Calculated properties

Compound & Symmetry & Case & Method & Remark & Result \\
\hline
Rh(001)/β-gallia-type Ga$_{2}$O$_{3}$(010) interface & - & - & r2SCAN+rVV10 & this method failed a lab check: a work of adhesion's change between two substrates & reversible work per unit area to separate the interface into two free surfaces 2.51 J/m^2; work of adhesion W$_{ad}$ (at most 2γ_metal) 2.51 J/m^2; Young's contact angle 101 deg \\
CuNiCrO4 & Imma & - & r2SCAN+U & - & shear modulus 60.8 GPa; Young's modulus E 165 GPa; Poisson ratio (ν) 0.36; calculated density 5.66 g/cm3; bulk modulus B 187 GPa; A$_{U}$ 0.68 \\
triclinic Ba$_{3}$(PSe$_{4}$)(PO$_{4}$) & P$\bar{1}$ & at 300 K & DFT (r2SCAN) & - & lattice thermal conductivity 0.43 W/(m·K); phonon thermal conductivity of the isotopically pure crystal 0.43 W/(m·K); κ$_{ph}$ with boundary scattering for 100 nm grains 0.41 W/(m·K); lattice thermal diffusivity 0.29 mm²/s; heat capacity at constant volume (C$_{v}$) 1.48 MJ/(m³ K); mode-heat-capacity-weighted average anharmonic linewidth as a percentage of frequency 5.9 \\
non-crystalline As$_{6}$Se$_{94}$ & - & - & r2SCAN+rVV10 & a learned potential made the glass & harmonic specific heat at 100 K 0.231 J/g·K; harmonic specific heat at 150 K 0.269 J/g·K; harmonic specific heat at 200 K 0.287 J/g·K; harmonic specific heat at 250 K 0.297 J/g·K; harmonic specific heat at 300 K 0.303 J/g·K; harmonic specific heat at 400 K 0.309 J/g·K \\
tetragonal Pt$_{5}$PbSi & P4/mmm & - & DFT (r2SCAN) & - & electric field gradient (EFG) V$_{zz}$ at lead nuclei 13.7 ×10²¹ V/m²; lead electric field gradient (EFG) asymmetry parameter 0.00; silicon electric field gradient (EFG) asymmetry parameter 0.00 \\
Zr4Pt2NiPd & Pm & - & r2SCAN+rVV10 & - & D(E) averaged from about 0.2 eV below to about 0.2 eV above E$_{F}$ 0.706 states/eV per atom \\
tetragonal CuMg$_{2}$GaSe$_{4}$ & I$\bar{4}$2m & - & r2SCAN with spin–orbit coupling & - & 900 K conductivity-to-relaxation-time ratio (undoped) 0.0017 ×10¹⁸ per Ω m s \\
monoclinic Li$_{3}$ScPu$_{2}$Te$_{6}$ & C2/m & - & r2SCAN+rVV10 & - & 3d orbital population per Sc atom (occupied states) 1.6; centroid of the occupied Sc 3d PDOS (E$_{VBM}$ = 0) -2.25 eV; 6d orbital population per Pu atom (occupied states) 2.2; 5f orbital population per Pu atom (occupied states) 5.4; centroid of the occupied Pu 5f PDOS (E$_{VBM}$ = 0) -0.85 eV; 5s orbital population per Te atom (occupied states) 1.7 \\
tetragonal K$_{2}$HgO$_{2}$(001)/tetragonal CuGaSe$_{2}$(110) & - & - & r2SCAN+rVV10 with HSE06 band edges & - & band offset VBM(K$_{2}$HgO$_{2}$) − VBM(CuGaSe$_{2}$) 0.800 eV; band offset CBM(K$_{2}$HgO$_{2}$) − CBM(CuGaSe$_{2}$) 2.72 eV \\
Na2AgCdCl5 & Cmc21 & - & r2SCAN+rVV10 & - & electric field gradient (EFG) V$_{zz}$ at silver nuclei -7.53 ×10²¹ V/m²; silver electric field gradient (EFG) asymmetry parameter 0.22; electric field gradient (EFG) V$_{zz}$ at cadmium nuclei -6.37 ×10²¹ V/m²; cadmium electric field gradient (EFG) asymmetry parameter 0.22 \\
rhombohedral Sr$_{3}$NiIrO$_{6}$ & R$\bar{3}$c & - & r2SCAN+U & - & average phonon frequency of the Sr atoms 144 cm⁻¹; average phonon frequency of the Ni atoms 153 cm⁻¹; average phonon frequency of the Ir atoms 195 cm⁻¹; average phonon frequency of the O atoms 383 cm⁻¹ \\
kesterite-type Cu$_{2}$ZnGeTe$_{4}$ & - & -2% uniaxial strain along [100] & SevenNet-l3i5 (machine-learned potential) & - & lowest q = 0 optical phonon frequency ν$_{opt}$ (minus sign if imaginary) 50.45 cm⁻¹ \\
tetragonal distrontium stannate & P4$_{2}$/ncm & p-type carriers & r2SCAN with spin–orbit coupling & The holes are so heavy that they may hop rather than move in bands, which the calculation assumes & thermoelectric power (TEP) at 900 K with doping of 1e+18 per cubic centimetre 866 μV K⁻¹; thermoelectric power (TEP) at 900 K with doping of 1e+19 per cubic centimetre 668 μV K⁻¹; thermoelectric power (TEP) at 900 K with doping of 1e+20 per cubic centimetre 469 μV K⁻¹; thermoelectric power (TEP) at 900 K with doping of 1e+21 per cubic centimetre 273 μV K⁻¹ \\
trigonal FrAgGeF$_{6}$ & P312 & - & DFT (r2SCAN) & - & effective mass of electrons 0.59 mₑ \\
orthorhombic C$_{8}$H$_{8}$Cl$_{2}$N$_{4}$Zn & Ccce & p-type carriers & r2SCAN with spin–orbit coupling & - & maximum power factor divided by relaxation time at 300 K 5.5 ×10¹⁰ W/(m K² s); maximum power factor divided by relaxation time at 600 K 7.9 ×10¹⁰ W/(m K² s); maximum power factor divided by relaxation time at 900 K 7.5 ×10¹⁰ W/(m K² s) \\
trigonal HfPt$_{2}$Se$_{5}$Te & P3m1 & +1.5% biaxial strain in the (0001) plane & r2SCAN+rVV10 & - & unit cell dimension a 3.815 Å; length of lattice vector c 16.81 Å; calculated density 8.550 g/cm3; mean nearest-neighbour distance 2.599 Å; minimum first-shell distance around Hf 2.661 Å; maximum distance from Hf to its first-shell neighbors 2.874 Å \\